Calculated properties

Calculations on the (111) facet of double perovskite NbTmBa₂O₆ (terminated by a half layer of Tm, with BaO₃ beneath) with DFT (r2SCAN) yield a surface energy of 1.65 J/m2.